First-principles data

Formula, Symmetry, Method, Result
CuNb3O8, P21/c, r²SCAN, percentage of the positive CTE contribution offset by negative-Grüneisen modes at 300 K (r2SCAN) 1 %; r2SCAN full-QHA average linear CTE at 300 K 10.4 ppm/°C
lanthanum molybdenum oxide La2MoO6, "P-3, #147", r²SCAN, percentage of the positive CTE contribution offset by negative-Grüneisen modes at 300 K (r2SCAN) 0.00 %